Calculated properties

Li3MgAu2 (space group C2/m) by r2SCAN -> cell volume (Z = 4) 389.0 Å³
Ga5O12Sc3 (space group Ia-3d) by r2SCAN -> cell volume 1706 Å³, number of atoms in the cell 160
AuNaSe2 (space group P21/c) by MACE-MPA-0 (machine-learned potential) -> cell volume (Z = 4) 410.2 Å³, volume per atom 25.64 Å³
hexagonal AlCe3 by PET-OMat-S (machine-learned potential) -> cell volume (8 atoms) 207.1 Å³
AgAuPd6 (space group P4/mmm) by HISS+SOC -> cell volume (Z = 1) 124.1 Å³
CaNRhSi (space group P4/nmm) by TPSS -> cell volume 125.7 Å³, number of atoms in the cell 8
AuCoS2 (space group R-3m) by HSE06 -> cell volume (hexagonal axes, 12 atoms) 202.9 Å³
G-phase Fe16Si7Ta6 by r2SCAN -> cell volume (Z = 4) 1453 Å³